DFT results

At the DFT-r2SCAN level, Ga2Al2As2PSb (P2) shows a unit-cell volume of 189.4 Å³ and a number of atoms in the cell of 8. At the HISS level, TiGe$_{2}$ (No. 180) shows a unit-cell volume of 138.2 Å³ and a number of atoms in the cell of 9. At the DFT-PBE level, face-centered cubic Rh shows a unit-cell volume of 56.30 Å³ and a number of atoms in the cell of 4. At the DFT (LDA) level, Li$_{6}$NBr$_{3}$ (No. 225) shows a unit-cell volume (Z = 4) of 662.2 Å³ and a volume per atom of 16.55 Å³. According to PBE+U, CsNiBF$_{6}$ (No. 74) has a unit-cell volume of 466.6 Å³, a number of formula units Z of 4 and a volume per atom of 12.96 Å³. At the r2SCAN+rVV10 level, In$_{9}$SnTe$_{6}$ (No. 87) shows a unit-cell volume of 959.0 Å³ and a number of atoms in the cell of 32. At the MACE-MPA-0 (machine-learned potential) level, SrY$_{3}$Au$_{4}$Al$_{4}$ (No. 6) shows a unit-cell volume (Z = 1) of 261.2 Å³. According to r2SCAN+rVV10, CuPSe (Pmn21) has a unit-cell volume of 104.5 Å³ and a number of formula units Z of 2. According to DFT-r2SCAN, Sc$_{2}$Zr$_{5}$GeS$_{14}$ (No. 2) has a unit-cell volume of 518.8 Å³ and a number of atoms in the cell of 22. According to DFT-r2SCAN, Na$_{5}$LiB$_{6}$O$_{12}$ (No. 1) has a unit-cell volume (Z = 1) of 198.2 Å³. At the DFT-r2SCAN level, Er$_{5}$OsGe$_{3}$ (No. 193) shows a unit-cell volume (18 atoms) of 411.8 Å³. According to GFN1-xTB (tight binding), β-tin Ge (No. 141) has a unit-cell volume of 76.95 Å³, a number of atoms in the cell of 4 and a volume per atom of 19.24 Å³. At the DFT-r2SCAN level, Zr6Si (I4/mcm) shows a unit-cell volume of 614.9 Å³ and a number of formula units Z of 4. At the r2SCAN+rVV10 level, Sr2RuC18H18Br2Cl4 (P-1) shows a unit-cell volume of 525.6 Å³, a number of formula units Z of 1 and a volume per atom of 11.68 Å³. According to PET-MAD-S 1.6 (machine-learned potential), SnTe (No. 139) has a unit-cell volume (8 atoms) of 268.9 Å³. At the DFT-PBEsol level, Zr3Mo (P4/nmm) shows a unit-cell volume of 161.1 Å³ and a number of atoms in the cell of 8. According to DFT-PBE, cubic perovskite NaNbO$_{3}$ has a unit-cell volume (5 atoms) of 62.75 Å³. According to PBE+U, CaMn$_{3}$Pt$_{4}$O$_{12}$ (No. 71) has a unit-cell volume (40 atoms) of 462.8 Å³ and a volume per atom of 11.57 Å³. At the PBE+U level, Sr2Cr2O5 (Pbam) shows a unit-cell volume (Z = 2) of 240.3 Å³. At the PET-OMat-S (machine-learned potential) level, Ti2CuAl (Cmmm) shows a unit-cell volume of 122.2 Å³ and a number of formula units Z of 2. According to DFT-r2SCAN, BaGa$_{4}$Sn$_{12}$ (No. 204) has a unit-cell volume of 941.1 Å³ and a number of formula units Z of 2. At the DFT-r2SCAN level, SrZnSbH (No. 156) shows a unit-cell volume of 85.48 Å³, a number of atoms in the cell of 4 and a volume per atom of 21.37 Å³. According to DFT-PBEsol, InGa2As3 (C2221) has a unit-cell volume (24 atoms) of 585.8 Å³ and a volume per atom of 24.41 Å³. At the DFT-r2SCAN level, Y$_{2}$ZnAl$_{3}$ (No. 69) shows a unit-cell volume (48 atoms) of 1001 Å³. At the revTPSS level, CdSiP$_{2}$ (No. 122) shows a unit-cell volume of 339.2 Å³, a number of atoms in the cell of 16 and a volume per atom of 21.20 Å³. At the DFT-PBEsol level, Sr3Lu4O9 (R3) shows a unit-cell volume (hexagonal axes) of 728.8 Å³, a number of formula units Z of 3 and a volume per atom of 15.18 Å³. According to PET-OMat-S (machine-learned potential), TiCo$_{6}$Pb$_{3}$Si$_{3}$ (No. 156) has a unit-cell volume of 191.5 Å³ and a number of formula units Z of 1. According to vdW-DF3-opt1, Hf$_{8}$W (No. 139) has a unit-cell volume (18 atoms) of 371.4 Å³. At the rigid-ion Morse (force field) level, BaTiO$_{3}$ (No. 11) shows a unit-cell volume (10 atoms) of 200.5 Å³. At the SCAN level, Au$_{3}$Si (No. 221) shows a unit-cell volume of 66.09 Å³ and a number of atoms in the cell of 4. At the DFT-r2SCAN level, ZrAu (P4/nmm) shows a unit-cell volume of 79.68 Å³, a number of atoms in the cell of 4 and a volume per atom of 19.92 Å³. According to DFT-r2SCAN, CsRbCa$_{2}$P$_{2}$ (No. 99) has a unit-cell volume (6 atoms) of 204.4 Å³ and a volume per atom of 34.07 Å³.